Computed values

We ran r2SCAN+rVV10 on monoclinic Cs3RbTh2Te6 [C2/m] and found that its convex hull distance ΔE_hull is 16 meV/atom, its atomization energy per atom is 4.02 eV atom⁻¹, its D_calc is 5.36 g/cm^3 and its formation energy per atom including spin-orbit coupling is -1.445 eV atom⁻¹.
We ran r2SCAN+rVV10 on orthorhombic RbGdMnTe3 [Cmcm] and found that its convex hull distance ΔE_hull is 0.0 meV/atom, its atomization energy per atom is 3.98 eV atom⁻¹, its D_calc is 5.43 g/cm^3 and its formation energy per atom including spin-orbit coupling is -1.286 eV atom⁻¹.
When orthorhombic C6H7O2P [Pna2_1] is calculated with r2SCAN+rVV10, the convex hull distance ΔE_hull is 138 meV/atom, the atomization energy per atom is 4.88 eV atom⁻¹ and the D_calc is 1.55 g/cm^3.
We ran r2SCAN+rVV10 on triclinic C13H22N2O2 [P-1] and found that its convex hull distance ΔE_hull is 86 meV/atom, its atomization energy per atom is 4.54 eV atom⁻¹ and its D_calc is 1.31 g/cm^3.